Computed values

formula; space group; case; functional; result
B2 AlPd; -; (001) biaxial strain, ε_∥ = +2.4%, ε_⊥ = 0; EAM (force field); wavenumber of the lowest-lying optical phonon at the Brillouin zone centre (negative if imaginary) 193.5 cm⁻¹
La5Cu2Ag; I4/mcm; -; DFT (r2SCAN); B 41.6 GPa
rhombohedral SnMgY2O6; R3; -; hybrid DFT (HSE06); computed bandgap 5.4 eV
monoclinic Bi2W3O16Te2; C2/c; -; DFT (r2SCAN); static k value 34